1. Cd2 Hg1 S2 Se1 in Imm2, orthorhombic: r2SCAN+rVV10 E_f -0.58 eV/atom